{"formula": "ZrCu2Te3(001) slab", "sg": "C2/m", "case": "14.3 Å film", "xc": "BEEF-vdW", "vacuum work function [eV]": 4.43}
{"formula": "hexagonal La2O3", "sg": "P-3m1", "case": "Zr on La's site", "xc": "r²SCAN", "E(1−/1+) - E_VBM [eV]": 4.03}
{"formula": "NpCuNaTe3", "sg": "Cmcm", "xc": "r²SCAN+rVV10", "ΔE_hull [meV per atom]": 26, "E_coh per atom [eV/atom]": 3.84, "density ρ [g/cm^3]": 6.77, "heat of formation with spin-orbit effects included [eV/atom]": -0.882}
{"formula": "AuPdV", "sg": "I4mm", "xc": "r²SCAN", "magnitude of the V spin magnetic moment with spin-orbit coupling [Bohr magnetons]": 1.79}
{"formula": "La2Pt3As", "sg": "Fmmm", "xc": "r²SCAN", "n(La 5d) per atom summed over filled states": 1.9, "DOS-weighted average of E − EF over occupied La 5d states [eV]": -3.11, "n(La 4f) per atom summed over filled states": 0.2, "DOS-weighted average of E − EF over occupied La 4f states [eV]": -2.26, "n(Pt 5d) per atom summed over filled states": 9.0, "DOS-weighted average of E − EF over occupied Pt 5d states [eV]": -3.41}
{"formula": "In2BiTe", "sg": "R-3m", "case": "(10-14) surface", "xc": "RPBE", "vacuum work function [eV]": 4.18}
{"formula": "NbF (niobium monofluoride)", "sg": "Pmmn", "xc": "r²SCAN", "remark": "the magnetic order is undecided", "site magnetic moment (max.) [Bohr magnetons]": 0.07, "saturation magnetization [T]": 0.06, "abs(P(EF)) [%]": 5, "min(E_non-FM) − EFM [meV per magnetic atom]": 2}
{"formula": "Bi4Te3Se3", "sg": "R3m", "case": "p-type transport", "xc": "HSE06+SOC", "Seebeck coefficient at 300 K and a carrier concentration of 1e+18 cm⁻³ [μV/K]": 288, "Seebeck coefficient at 300 K and a carrier concentration of 1e+19 cm⁻³ [μV/K]": 259, "Seebeck coefficient at 300 K and a carrier concentration of 1e+20 cm⁻³ [μV/K]": 104}
{"formula": "HfBaSb2O8", "sg": "C2/m", "xc": "MACE-MPA-0 (machine-learned potential)", "remark": "without LO-TO splitting", "ω_max(Γ) [cm⁻¹]": 812}
{"formula": "HfPtSi", "sg": "F-43m", "xc": "HSE06", "calculated Eg^dir [eV]": 2.727}
{"formula": "Fe5Mn7Sc", "sg": "Cm", "xc": "r²SCAN", "n(Sc 3d) per atom summed over filled states": 1.9, "DOS-weighted average of E − EF over occupied Sc 3d states [eV]": -1.93, "n(Mn 3d) per atom summed over filled states": 5.7, "DOS-weighted average of E − EF over occupied Mn 3d states [eV]": -2.96, "n(Fe 3d) per atom summed over filled states": 6.8, "DOS-weighted average of E − EF over occupied Fe 3d states [eV]": -2.47}
{"formula": "Au7Ge", "sg": "Fm-3m", "xc": "r²SCAN", "real part ε1 of the complex permittivity for 633 nm light": -15, "Im(ε) at 633 nm": 8.4}
{"formula": "film of MgSiN2 (100) on SrTiO3 (110)", "xc": "r²SCAN+rVV10", "interface separation energy [J m⁻²]": 1.97, "shortest interatomic distance across the interface [Å]": 1.66, "interface dipole potential [eV]": 0.61}
{"formula": "P4/nmm NaMgAs(001) on Pnma SrZnO2(100)", "xc": "r²SCAN+rVV10 with HSE06 band edges", "Ev(NaMgAs) - Ev(SrZnO2) [eV]": 1.76, "Ec(NaMgAs) - Ec(SrZnO2) [eV]": -0.34}
{"formula": "V2Ti2S5Se3", "sg": "Pm", "case": "on the lattice of V2Sn2S5Se3", "xc": "rev-vdW-DF2", "D(E) averaged from about 0.4 eV below to about 0.4 eV above EF [states/eV per atom]": 0.612, "spin polarisation near the Fermi level [%]": 65.39, "maximum local spin moment [Bohr magnetons]": 1.131}
{"formula": "V2SnSrO8", "sg": "C2/c", "case": "substitutional Li on the Sr site (Li_Sr)", "xc": "DD-RSH-CAM", "E(1−/0) - E_VBM [eV]": 2.43, "E_CBM - E(1−/0) [eV]": 4.46}
{"formula": "In11Sb3O24", "sg": "P1", "xc": "r²SCAN", "n(Sb 5p) per atom summed over filled states": 1.1, "mean energy of the filled antimony 5p states measured from the valence band edge [eV]": -4.35, "n(O 2p) per atom summed over filled states": 5.0, "mean energy of the filled oxygen 2p states measured from the valence band edge [eV]": -2.11}
{"formula": "Zr2BaF10", "sg": "C2/c", "case": "F vacancy (V_F), site 8f at 0.15 0.21 0.07, in the growth that favours it most", "xc": "r²SCAN with HSE06 band edges", "defect formation energy of the +1 charge state for EF at the valence band edge [eV]": -6.23, "defect formation energy of the -1 charge state for EF at the valence band edge [eV]": 8.74}
{"formula": "film of CuScO2 (10-10) on ScAl3C3 (0001)", "xc": "r²SCAN+rVV10", "interface separation energy [J m⁻²]": 1.07, "shortest interatomic distance across the interface [Å]": 2.17, "interface dipole potential [eV]": 0.299}
{"formula": "CdSnBi2", "sg": "Pmmn", "xc": "revTPSS", "remark": "doubtful: it includes the strain energy of another functional's geometry", "formation enthalpy [eV/atom]": 0.03}
{"formula": "m-hafnium(IV) oxide", "case": "N–N complex (N_i–N_i)", "xc": "r²SCAN", "remark": "N_i–N_i(+6) may not be converged", "metastable E(5+/6+) - E_VBM [eV]": -0.23}
{"formula": "InBa3B9O18", "sg": "P63/m", "case": "electron carriers", "xc": "r²SCAN+SOC", "Seebeck coefficient at 300 K and a carrier concentration of 1e+18 cm⁻³ [μV/K]": -432, "Seebeck coefficient at 300 K and a carrier concentration of 1e+19 cm⁻³ [μV/K]": -238, "Seebeck coefficient at 300 K and a carrier concentration of 1e+21 cm⁻³ [μV/K]": -11}
{"formula": "Pt4Cu3Ge", "sg": "I4/mmm", "xc": "r²SCAN", "absorptive part of the interband relative permittivity at 3 eV": 13, "absorptive part of the interband relative permittivity at 5 eV": 6.4}
{"formula": "Sr2OCN2", "sg": "R-3m", "case": "at 300 K", "xc": "r²SCAN", "intragrain lattice thermal conductivity along a for a grain size of 100 nm [W m⁻¹ K⁻¹]": 3.2, "lattice thermal conductivity along the b axis within a single 100 nm grain [W m⁻¹ K⁻¹]": 3.2, "c-axis κph within one 100 nm crystallite [W m⁻¹ K⁻¹]": 3.6}
{"formula": "Ni8Co3Fe(10-10) slab", "sg": "P-31m", "case": "11.0 Å film", "xc": "HSE06", "remark": "doubtful: the cells may be in different spin or electronic states, so their differences needn't come from the stated change", "vacuum work function [eV]": 4.25}
{"formula": "CsZnInBr2Cl4", "sg": "C2", "xc": "r²SCAN", "atomic volume [A^3/atom]": 33.4}
{"formula": "Rb2AgLuCl6", "sg": "Fm-3m", "xc": "HSE06", "calculated band gap [eV]": 5.12}
{"formula": "CdRuCaH6", "sg": "Cm", "case": "on the lattice of BaRuCdH6", "xc": "r²SCAN", "wavenumber of the lowest-lying optical phonon at the Brillouin zone centre (negative if imaginary) [cm⁻¹]": 64.93, "⟨ε∞⟩": 4.638, "direction-averaged n(0)": 2.154}
{"formula": "IrW2Ta3", "sg": "P4/mmm", "xc": "r²SCAN", "n(Ta 5d) per atom summed over filled states": 3.9, "DOS-weighted average of E − EF over occupied Ta 5d states [eV]": -2.88, "n(W 5d) per atom summed over filled states": 5.1, "DOS-weighted average of E − EF over occupied W 5d states [eV]": -2.38, "n(Ir 5d) per atom summed over filled states": 7.9, "DOS-weighted average of E − EF over occupied Ir 5d states [eV]": -3.90}
{"formula": "Ba2Ca2P2O", "sg": "I4/mmm", "xc": "r²SCAN+SOC", "spin splitting of the valence band [meV]": 0.00, "spin-splitting coefficient αVB [eV Å]": 0.00, "spin splitting ΔCB [meV]": 0.00, "CB spin-splitting coefficient α [eV Å]": 0.00}
{"formula": "Cd7S5SeTe", "sg": "R3m", "case": "at 1.5 GPa", "xc": "r²SCAN", "atomic volume [A^3/atom]": 21.4}
{"formula": "AmMn3Ra4O12", "sg": "R-3m", "xc": "r²SCAN+U", "average QTAIM charge of Ra [e]": 1.64, "average QTAIM charge of Mn [e]": 1.95, "average QTAIM charge of Am [e]": 2.30, "average QTAIM charge of O [e]": -1.23}